DFT results

formula, symmetry, method, remark, magnetic moment [μB/formula unit]
Zr3Tc2Al, P4/mmm, r2SCAN, -, 0.00
Na2AcCrH8, P-3m1, r2SCAN, -, 0.00
Mo2HfTiO8, Immm, PBEsol, another spin order may be lower, 3.95
CoRuCu, P3m1, PBE, other calculations of this phase find no net moment, 1.45
Er2Pd3Al9, Cmcm, r2SCAN, 4f moments left out, 0.00
CrTi5(PO4)6, P1, r2SCAN+U, -, 2.00
CsCdAl2As3, Ama2, r2SCAN, -, 0.00
V2Ni3, Cmcm, PBEsol+SOC, other calculations of this phase find no net moment, 1.27
Ta5W2, R-3m, r2SCAN, -, 0.00
CeIn3, Pm-3m, r2SCAN+D3, in its own antiferromagnetic order, 0.00
mercury(I) monofluorophosphate, Ibam, r2SCAN+rVV10, -, 0.00
Rb3YF6, Fm-3m, r2SCAN+rVV10, -, 0.00
Ba2CuP2O8, C2/m, PBEsol, not the ground state, 1.00
Co3Si, I4/mmm, r2SCAN, another spin order may be lower, 3.42
UNiGa5, P4/mmm, LDA, not the ground state, 0.51
Y4As3, I-43d, r2SCAN+D4, the magnetic order is undecided, 2.01